Calculated properties

## RbSeO2F in P21/m
r²SCAN results
nearest-neighbour bond length d(Se–O): 1.64 Å
nearest-neighbour bond length d(Se–F): 1.89 Å
nearest-neighbour bond length d(Rb–O): 2.94 Å

## Sr3Ga2O6 in I4/mmm, N on O's site, site 8g at 0 0.5 0.08
r²SCAN with HSE06 band edges results
unpaired-electron count n<sub>unp</sub> at a net charge of 0: 1
unpaired-electron count n<sub>unp</sub> at a net charge of -1: 0.00

## MgCaBaSbP in Cmc2<sub>1</sub>, #36, carbon at the phosphorus position
r²SCAN+rVV10 with HSE06 band edges results
unpaired-electron count n<sub>unp</sub> at a net charge of 0: 1
unpaired-electron count n<sub>unp</sub> at a net charge of -1: 0.00

## Sr<sub>4</sub>NF<sub>5</sub> in Immm, #71
r²SCAN results
root-mean-square displacement of fluorine atoms along a at 298 K: 0.103 Å
u<sub>rms</sub>(F) along b at 298 K: 0.119 Å
u<sub>rms</sub>,∥c(F, 298 K): 0.132 Å

## Al<sub>3</sub>Cu<sub>2</sub>PdY<sub>3</sub> in P-62m, #189
r²SCAN results
electronic density of states at the Fermi level N(E<sub>F</sub>): 0.76 per eV per atom

## a-SiSe (atomic ratio Si:Se = 27:73)
r²SCAN+rVV10 results
remark: a learned potential made the glass
specific heat capacity in the harmonic approximation at 100 K: 0.224 J/g·K
specific heat capacity in the harmonic approximation at 150 K: 0.276 J/g·K
specific heat capacity in the harmonic approximation at 200 K: 0.309 J/g·K
specific heat capacity in the harmonic approximation at 250 K: 0.330 J/g·K
specific heat capacity in the harmonic approximation at room temperature: 0.343 J/g·K
specific heat capacity in the harmonic approximation at 400 K: 0.359 J/g·K

## RuLa<sub>2</sub>Ge in Amm2, #38
PET-OMat-S (machine-learned potential) results
ΔE<sub>f</sub>: -0.55 eV atom⁻¹

## VBi<sub>2</sub>AgO<sub>6</sub> in R3, #146
r²SCAN results
remark: elastically unstable
density: 8.00 g/cm³

## Ni<sub>2</sub>CoPt<sub>6</sub>Cd<sub>3</sub> in C2/m, #12
GGA-PBEsol results
lowest Γ-point phonon frequency excluding acoustic modes (imaginary reported as negative): 49.13 cm^-1

## HfAs8O18 in C2/c, interstitial H
r²SCAN with HSE06 band edges results
zero-phonon line (ZPL) for hole capture at q = -1: 2.66 eV
relaxation energy for hole capture in charge state -1: 1.23 eV
mean phonon energy E<sub>ph</sub> for capture of a hole by the -1 charge state: 58 meV
lower limit on the Huang–Rhys factor for hole capture by a center of charge -1: 21.1
classical activation barrier to radiationless hole capture at a centre of charge -1: 0.42 eV
luminescence band maximum for radiative capture of a hole by the defect with charge -1: 1.43 eV

## Ca3Cr2Si3O12 in Ia-3d
BLYP results
calculated energy gap: 2.30 eV

## Y2Ga2Al in Immm
r²SCAN results
reflectivity for light of wavelength 450 nm: 47 %
reflectivity for light of wavelength 550 nm: 49 %
reflectivity for light of wavelength 633 nm: 50 %
reflectivity for light of wavelength 650 nm: 51 %

## beta-Si<sub>3</sub>N<sub>4</sub>, boron at the silicon position next to carbon at the silicon position
HSE results
remark: some electrons of B_Si–C_Si(-4) may be the host's own; B_Si–C_Si(-4) may not be converged; shallow levels aren't counted
min. stable charge state: -4 e

## Ba2TiSe3S in Immm, holes
HSE06 + spin-orbit coupling results
S (300 K, doping 1e+18 cm⁻³): 514 μV/K
S (300 K, doping 1e+19 cm⁻³): 327 μV/K
S (300 K, doping 1e+20 cm⁻³): 164 μV/K
S (300 K, doping 1e+21 cm⁻³): 52 μV/K

## AlScLu<sub>2</sub>O<sub>6</sub> in C2/m, #12, neutral lutetium vacancy, calculated in a cell of 40 atoms
HSE03 results
calculated largest gap near E<sub>F</sub>: 4.120 eV
calculated E<sub>gap</sub> (HOMO-LUMO): 0.124 eV
net μ<sub>spin</sub> per cell: 3 μ_B
highest spin moment of any atom: 0.792 μ_B

## Zr2Zn2Al in Cmmm
the RPA on the bulk modulus (on r²SCAN's orbitals) results
B<sub>RPA</sub>: 109.8 GPa

## Au<sub>6</sub>Pd<sub>2</sub>V in C2/m, #12
r²SCAN results
shear modulus G: 39.0 GPa
Young's modulus of elasticity: 108 GPa
Poisson's ratio ν: 0.38
density: 16 g/cm³
modulus of hydrostatic compression: 155 GPa
universal elastic anisotropy index: 0.74

## Fe<sub>3</sub>Ca<sub>2</sub>O<sub>8</sub> in P-1, #2
r²SCAN+U results
largest spin magnetic moment in an atom-centered sphere: 3.32 μ_B

## Nb2SiC in P63/mmc
r²SCAN results
ΔE<sub>f</sub>: -0.64 eV atom⁻¹

## LiLa2FeO6 in R-3, -3% biaxial strain in the (11-20) plane, other dimensions held
r²SCAN+rVV10 results
remark: not the ground state; doubtful
hole conductivity effective mass (directional harmonic mean): 1.170 mₑ

## NH4OCN in P4/nmm
r²SCAN+rVV10 results
per-atom electron population of the occupied N(2p) states: 4.1
occupied N 2p band centre relative to the VBM: -4.54 eV

## SnAg<sub>4</sub>Sb in P4mm, #99
r²SCAN results
avg. Bader charge (Ag): -0.08 e
avg. Bader charge (Sn): 0.30 e
avg. Bader charge (Sb): 0.01 e

## Pd<sub>2</sub>Ta in Immm, #71
G0W0@r²SCAN results
hot-electron lifetime at 2 eV (G0W0): 7.8 fs
λ<sub>IMFP</sub> of electrons at an energy of 2 eV (G0W0): 2.6 nm
λ<sub>IMFP</sub> of electrons at an energy of 5 eV (G0W0): 1.4 nm
inelastic lifetime τ of 2 eV holes in the G0W0 approximation: 9.6 fs
hot-hole inelastic mean free path λ<sub>h</sub> at 2 eV from one-shot GW: 2.4 nm

## Pt<sub>12</sub>PdMn<sub>3</sub> in P4/mmm, #123
r²SCAN results
nearest-neighbour bond length d(Mn–Pt): 2.75 Å
Pt–Pt nearest-neighbor distance: 2.75 Å
nearest-neighbour bond length d(Pd–Pt): 2.76 Å